When Th2HgTe (Fm-3m) is calculated with r2SCAN+rVV10, the D_calc is 11.73 g cm⁻³, the energy relative to the most stable decomposition products is 180 meV per atom, the cohesive energy is 4.60 eV atom⁻¹ and the DOS(E_F) is 1.07 per eV per atom. When triclinic GdPd15SbSe31 (#1) is calculated with r2SCAN+rVV10, the D_calc is 6.74 g cm⁻³, the energy relative to the most stable decomposition products is 60 meV per atom and the cohesive energy is 3.65 eV atom⁻¹. When germanium-silicon-antimony-selenium glass (29 at.% Ge, 13 at.% Si, 19 at.% Sb and 39 at.% Se) is calculated with r2SCAN+rVV10 (remark: a learned potential made the glass), the material density is 4.610 g cm⁻³, the Young's modulus E is 30.559 GPa, the average CN is 3.057, the mean bond length is 2.502 Å and the ΔE_f is -0.103 eV atom⁻¹. We ran r²SCAN on glassy nickel-niobium (71 at.% Ni and 29 at.% Nb) (remark: a learned potential made the glass; some cells are partly ordered) and found that its material density is 9.02 g cm⁻³.